First-principles data

* orthorhombic In2CuMg in Cmcm, #63: r2SCAN intraband plasma frequency 6.31 eV, RMS Fermi velocity 11.1 ×10⁵ m/s, ρ0 × λ 14.4 ×10⁻¹⁶ Ω m², minimum plasma frequency 5.27 eV, highest plasma frequency ωp in any direction 6.83 eV, resistivity scaling figure of merit ρλ for the best axis 12.5 ×10⁻¹⁶ Ω m²
* Pm-3m RbCaF3(110) on F-43m SiGe(110): r²SCAN+rVV10 work of separation W_sep 0.95 J/m2, shortest interatomic distance across the interface 1.69 Å, interface dipole Δ -1.98 eV
* orthorhombic Mg7Ba6H26 in Immm, #71, conduction electrons: HSE06 + SOC thermoelectric power (TEP) at 900 K with doping of 1e+18 per cubic centimetre -657 μV K⁻¹, thermoelectric power (TEP) at 900 K with doping of 1e+19 per cubic centimetre -459 μV K⁻¹, thermoelectric power (TEP) at 900 K with doping of 1e+20 per cubic centimetre -260 μV K⁻¹, thermoelectric power (TEP) at 900 K with doping of 1e+21 per cubic centimetre -74 μV K⁻¹
* rhombohedral Bi3Mg3La in R-3, #148: HSE06 + SOC intrinsic carrier conc. (T = 300 K) 3.1e+15 per cm³, intrinsic carrier conc. (T = 600 K) 8.9e+17 per cm³, intrinsic carrier conc. (T = 900 K) 7.4e+18 per cm³
* hexagonal AlMn6YGe5 in P-6m2, #187: r2SCAN number of 4d electrons per yttrium atom in filled states 2.4, occupied Y 4d band centre relative to EF -2.97 eV, number of 3d electrons per manganese atom in filled states 5.8, occupied Mn 3d band centre relative to EF -2.37 eV, number of 3p electrons per aluminum atom in filled states 2.2, occupied Al 3p band centre relative to EF -3.66 eV
* tetragonal Tm4As3Se(001) surface in I4/mmm, #139: r2SCAN γ_surf 0.77 J/m2
* AlCrSbO6 in P42nm: r²SCAN+U shifted to the HSE06 gap n(0) 2.24, high-frequency dielectric constant 5.00, index of refraction at 589 nm 2.52, static electronic birefringence 0.060, birefringence (λ = 589 nm) 0.101, direct absorption edge (α = 1 μm⁻¹) 2.26 eV
* monoclinic Fe2Ca11N10 in Cm, #8, T = 600 K: r2SCAN frequency below which phonons contribute 50% of κL 58 cm⁻¹, frequency below which phonons contribute 90% of κL 199 cm⁻¹
* SrRhGeSi2 in I4mm: r2SCAN interband part of Im ε(ω) at a photon energy of 3 eV 14, interband part of Im ε(ω) at a photon energy of 5 eV 7.6
* trigonal SnSrF6 in P312, #149: r2SCAN modulus of elasticity in shear 11.4 GPa, Young's modulus E 29.8 GPa, Poisson's ratio (μ) 0.31, D_calc 3.89 g/cc, modulus of hydrostatic compression 22.4 GPa, universal elastic anisotropy index 14
* monoclinic C14H14Cu2I2N4 in C2/c, #15: HSE06 computed minimum direct energy gap 2.11 eV, computed Eg (with SOC) 2.03 eV, computed minimum direct band gap with spin-orbit coupling 2.05 eV
* cubic Al3Zr3C in Fd-3m, #227: r²SCAN with the coupling to phonons Sommerfeld constant from r2SCAN with any spin-orbit coupling correction included 21.59 mJ/(mol K²)